Q: What does r2SCAN meta-GGA give for PdAl$_4$Ge (space group I4$_1$/amd)?
A: The states at the Fermi level per eV per atom of its element (Pd 4d) is 0.10, the states at the Fermi level per eV per atom of its element (Al 3p) is 0.12, the states at the Fermi level per eV per atom of its element (Ge 4s) is 0.015 and the states at the Fermi level per eV per atom of its element (Ge 4p) is 0.18.

Task: estimate the r2SCAN meta-GGA result for CmFeC2 (space group Amm2).
Answer: states at the Fermi level per eV per atom of its element (Cm 6d) 0.072, states at the Fermi level per eV per atom of its element (Cm 5f) 0.022, states at the Fermi level per eV per atom of its element (Fe 3d) 0.23 and states at the Fermi level per eV per atom of its element (C 2p) 0.027

Q: What does r2SCAN+rVV10 give for CaY$_3$Te$_4$ (space group Cmmm)?
A: The permittivity at 633 nm (ε1) is -0.08 and the permittivity at 633 nm (ε2) is 2.2.

Task: estimate the HSE06 hybrid DFT result for PbBi2MgO6 (space group R3).
Answer: calculated band gap 3.34 eV

Task: estimate the PET-MAD-S 1.6 (machine-learned potential) result for Cu4Sn (space group I4/m) (-1.6% biaxial strain in the (001) plane).
Answer: volume 13.4 Å³/atom

Task: estimate the r2SCAN+rVV10 result for Ag2Te2Se (space group C2/m).
Answer: nearest neighbours (Te–Te) 2.68 Å and nearest neighbours (Ag–Se) 2.78 Å

Q: What does HSE06 hybrid DFT give for LaInCN2O2 (space group P3m1)?
A: The calculated smallest direct gap is 3.801 eV.

Task: estimate the r2SCAN+rVV10 result for a KF(100) [Fm$\bar{3}$m]/BaTiO$_3$(100) [Amm2] junction.
Answer: work of separation 0.719 J/m², shortest distance across 2.00 Å and interface dipole -2.90 eV

Task: estimate the r2SCAN+rVV10 result for Tl$_4$NpS$_4$ (space group C2/m).
Answer: hole mass within layers 1.2 m_e, hole density of states mass 0.66 m_e, effective density of valence states at 300 K 1.3e+19 per cm³, distance to the next valence band of its spin 0.32 eV and distance to the valence top of the other spin 0.35 eV

Q: What does r2SCAN meta-GGA give for Sr$_2$RuO$_5$ (space group Pnma)?
A: The net moment is 0.00 μB/atom.

Q: What does MACE-MPA-0 (machine-learned potential) give for V$_4$AuAlB$_2$ (space group P$\bar{6}$m2)?
A: The shear modulus (Hill average) is 52.83 GPa, the Young's modulus (Hill average) is 138.9 GPa, the elastic constant C11 is 170.9 GPa, the elastic constant C12 is 93.94 GPa, the elastic constant C13 is 93.78 GPa and the elastic constant C33 is 230.7 GPa.

Q: What does rigid-ion Morse (force field) give for Ba$_3$NiO$_4$ (space group R$\bar{3}$c) (-1.2% [11$\bar{2}$0] uniaxial strain) (remark: without LO-TO splitting)?
A: The top optical phonon is 645 cm-1.